DFT results

SnV₃Ge₅ (space group C2) | r²SCAN | conventional cell volume (18 atoms) 275.3 Å³
BiIn₄N₃ (space group P4̄3m) | optPBE-vdW | conventional cell volume (8 atoms) 168.0 Å³
Li2HfO3 (space group C2/m) | r²SCAN | conventional cell volume 243.1 Å³ | number of formula units Z 4
Tl2As2SnS6 (space group P-3) | SevenNet-0 (machine-learned potential) | conventional cell volume 297.5 Å³ | number of atoms in the cell 11
Al₄TaTi (space group Amm2) | PBE | conventional cell volume (Z = 2) 192.7 Å³
MoW₂TaP₄ (space group Pmm2) | r²SCAN | conventional cell volume 118.0 Å³ | number of formula units Z 1
La₄SbTe₇ (space group P4̄m2) | r2SCAN+rVV10 | conventional cell volume (12 atoms) 379.3 Å³
ordered SnS₀.₄Se₀.₆ (space group R3̄m) | PBEsol | conventional cell volume (hexagonal axes, 30 atoms) 775.5 Å³
Co₅CuTe₈ (space group F4̄3m) | vdW-DF-C09 | conventional cell volume (56 atoms) 1190 Å³
TiMn₃Ca₃SrO₁₂ (space group Amm2) | r2SCAN+U | conventional cell volume (40 atoms) 431.2 Å³
SbF₃ (space group Ama2) | r2SCAN+rVV10 | conventional cell volume 248.3 Å³ | number of formula units Z 4 | volume per atom 15.52 Å³
Hg₃Sb₂Cl₂ (space group P1̄) | rVV10 | conventional cell volume 238.9 Å³ | number of formula units Z 1